DFT results

At the r2SCAN+U level, Sc<sub>2</sub>V<sub>4</sub>O<sub>9</sub> (scandium vanadium oxide) (space group P2/c, no. 13) shows an elastic tensor component C<sub>44</sub> of 71.3 GPa, an elastic tensor component C<sub>55</sub> of 93.7 GPa, an elastic tensor component C<sub>66</sub> of 80.6 GPa, an elastic tensor component C<sub>15</sub> of 1.2 GPa, an elastic tensor component C<sub>25</sub> of 1.7 GPa and an elastic tensor component C<sub>35</sub> of 4.2 GPa.
At the r2SCAN level, Zr<sub>3</sub>Ga<sub>5</sub> intermetallic (space group Cmcm, no. 63) shows an elastic tensor component C<sub>11</sub> of 207 GPa, an elastic tensor component C<sub>12</sub> of 63.3 GPa, an elastic tensor component C<sub>13</sub> of 85.7 GPa, an elastic tensor component C<sub>22</sub> of 218 GPa, an elastic tensor component C<sub>23</sub> of 71.1 GPa and an elastic tensor component C<sub>33</sub> of 214 GPa.
At the r2SCAN level, Zr<sub>2</sub>CuC (zirconium copper carbide) (space group Cmcm, no. 63) shows an elastic tensor component C<sub>11</sub> of 281 GPa, an elastic tensor component C<sub>12</sub> of 97.0 GPa, an elastic tensor component C<sub>13</sub> of 80.1 GPa, an elastic tensor component C<sub>22</sub> of 247 GPa, an elastic tensor component C<sub>23</sub> of 84.7 GPa and an elastic tensor component C<sub>33</sub> of 324 GPa.
According to r2SCAN, LaCoCuGe<sub>2</sub> (lanthanum cobalt copper germanide) (space group I-4m2, no. 119) has an elastic tensor component C<sub>11</sub> of 187 GPa, an elastic tensor component C<sub>12</sub> of 45.8 GPa, an elastic tensor component C<sub>13</sub> of 74.5 GPa, an elastic tensor component C<sub>33</sub> of 160 GPa, an elastic tensor component C<sub>44</sub> of 82.2 GPa and an elastic tensor component C<sub>66</sub> of 64.1 GPa.
According to r2SCAN+U, B<sub>3</sub>CCa<sub>4</sub>Mn<sub>3</sub>O<sub>15</sub> (space group P6<sub>3</sub>, no. 173) has an elastic tensor component C<sub>11</sub> of 198 GPa, an elastic tensor component C<sub>12</sub> of 78.1 GPa, an elastic tensor component C<sub>13</sub> of 68.4 GPa, an elastic tensor component C<sub>33</sub> of 197 GPa and an elastic tensor component C<sub>44</sub> of 66.7 GPa.
At the r2SCAN+rVV10 level, Ba<sub>5</sub>SrS<sub>6</sub> (barium strontium sulfide) (space group C2/m, no. 12) shows an elastic tensor component C<sub>11</sub> of 82.4 GPa, an elastic tensor component C<sub>12</sub> of 26.0 GPa, an elastic tensor component C<sub>13</sub> of 34.5 GPa, an elastic tensor component C<sub>22</sub> of 82.3 GPa, an elastic tensor component C<sub>23</sub> of 34.5 GPa and an elastic tensor component C<sub>33</sub> of 73.7 GPa.
At the r2SCAN level, CsH<sub>6</sub>KO<sub>10</sub>STe (space group P2<sub>1</sub>/c, no. 14) shows an elastic tensor component C<sub>11</sub> of 41.0 GPa, an elastic tensor component C<sub>12</sub> of 23.1 GPa, an elastic tensor component C<sub>13</sub> of 28.1 GPa, an elastic tensor component C<sub>22</sub> of 35.7 GPa, an elastic tensor component C<sub>23</sub> of 20.8 GPa and an elastic tensor component C<sub>33</sub> of 44.0 GPa.
According to r2SCAN+rVV10, C<sub>24</sub>H<sub>26</sub>Co (space group P-1, no. 2) has an elastic tensor component C<sub>44</sub> of 4.4 GPa, an elastic tensor component C<sub>55</sub> of 4.4 GPa, an elastic tensor component C<sub>66</sub> of 7.3 GPa, an elastic tensor component C<sub>14</sub> of 0.0 GPa, an elastic tensor component C<sub>15</sub> of -0.9 GPa and an elastic tensor component C<sub>16</sub> of 3.6 GPa.